First-principles data

At the r2SCAN level, YAsS [I4/mmm] shows an unscreened Drude ħω_p of 5.69 eV, a smallest eigenvalue of the unscreened plasma frequency tensor of 0.29 eV, a lowest plasmon energy of 18.01 eV, a localised surface plasmon Q factor (−ε1/ε2) for 633 nm light of 0.46 and a total solar absorptance of an opaque surface of 45 %. According to r2SCAN, LaScAu4Zn2 [R-3m, rhombohedral] has an unscreened Drude ħω_p of 4.84 eV, a smallest eigenvalue of the unscreened plasma frequency tensor of 3.21 eV, a lowest plasmon energy of 11.63 eV, a localised surface plasmon Q factor (−ε1/ε2) for 633 nm light of 0.70, a total solar absorptance of an opaque surface of 33 % and a light transmittance τv of a 10 nm layer of 35 %. At the r2SCAN+rVV10 level, AgTeSe2 [P4/mmm, tetragonal] shows an unscreened Drude ħω_p of 6.50 eV, a smallest eigenvalue of the unscreened plasma frequency tensor of 5.81 eV, a lowest plasmon energy of 16.52 eV, a localised surface plasmon Q factor (−ε1/ε2) for 633 nm light of 3.0, a total solar absorptance of an opaque surface of 15 % and a light transmittance τv of a 10 nm layer of 38 %. According to r2SCAN, Ho4Ir7Ge6 [Im-3m] has an unscreened Drude ħω_p of 2.54 eV, a lowest plasmon energy of 17.73 eV, a total solar absorptance of an opaque surface of 54 %, a light transmittance τv of a 10 nm layer of 18 % and a mean ε2 over 800–2500 nm (interband only, no Drude term) of 12. According to r2SCAN, MgTiCu2 [Fm-3m] has an unscreened Drude ħω_p of 4.28 eV, a lowest plasmon energy of 14.12 eV, a localised surface plasmon Q factor (−ε1/ε2) for 633 nm light of 0.22, a total solar absorptance of an opaque surface of 44 %, a light transmittance τv of a 10 nm layer of 36 % and a mean ε2 over 800–2500 nm (interband only, no Drude term) of 34. At the r2SCAN level, Y3Ni2Zn9 [Immm] shows an unscreened Drude ħω_p of 3.67 eV, a smallest eigenvalue of the unscreened plasma frequency tensor of 2.97 eV, a lowest plasmon energy of 13.48 eV, a localised surface plasmon Q factor (−ε1/ε2) for 633 nm light of 0.59, a total solar absorptance of an opaque surface of 34 % and a light transmittance τv of a 10 nm layer of 29 %. At the r2SCAN level, LaPd2In [Pmma, orthorhombic] shows an unscreened Drude ħω_p of 4.28 eV, a smallest eigenvalue of the unscreened plasma frequency tensor of 3.65 eV, a lowest plasmon energy of 10.49 eV, a localised surface plasmon Q factor (−ε1/ε2) for 633 nm light of 0.12, a total solar absorptance of an opaque surface of 42 % and a light transmittance τv of a 10 nm layer of 29 %. At the r2SCAN level, Hf4GePN2 [P-6m2, hexagonal] shows an unscreened Drude ħω_p of 4.64 eV, a smallest eigenvalue of the unscreened plasma frequency tensor of 3.16 eV, a lowest plasmon energy of 19.72 eV, a localised surface plasmon Q factor (−ε1/ε2) for 633 nm light of 0.04, a total solar absorptance of an opaque surface of 40 % and a light transmittance τv of a 10 nm layer of 22 %. At the r2SCAN+rVV10 level, KMo3S3 [P63/m, hexagonal] shows an unscreened Drude ħω_p of 1.89 eV, a smallest eigenvalue of the unscreened plasma frequency tensor of 0.04 eV, a lowest plasmon energy of 0.86 eV, a threshold photon energy ħω_ib for interband absorption of 2.04 eV, an above-plasmon transparency window width of 1.18 eV and a total solar absorptance of an opaque surface of 64 %. At the r2SCAN level, TiNb3N4 [Pm-3m] shows an unscreened Drude ħω_p of 9.75 eV, a lowest plasmon energy of 16.14 eV, a localised surface plasmon Q factor (−ε1/ε2) for 633 nm light of 3.9, a total solar absorptance of an opaque surface of 11 %, a light transmittance τv of a 10 nm layer of 42 % and a mean ε2 over 800–2500 nm (interband only, no Drude term) of 14. At the r2SCAN level, Y2Pt3AuSi4 [P-4m2] shows an unscreened Drude ħω_p of 5.29 eV, a smallest eigenvalue of the unscreened plasma frequency tensor of 4.14 eV, a lowest plasmon energy of 18.32 eV, a localised surface plasmon Q factor (−ε1/ε2) for 633 nm light of 0.19, a total solar absorptance of an opaque surface of 44 % and a light transmittance τv of a 10 nm layer of 41 %. At the r2SCAN level, Zr3Pd4Ga4 [Immm, orthorhombic] shows an unscreened Drude ħω_p of 4.08 eV, a smallest eigenvalue of the unscreened plasma frequency tensor of 1.98 eV, a lowest plasmon energy of 13.28 eV, a localised surface plasmon Q factor (−ε1/ε2) for 633 nm light of 0.13, a total solar absorptance of an opaque surface of 40 % and a light transmittance τv of a 10 nm layer of 24 %.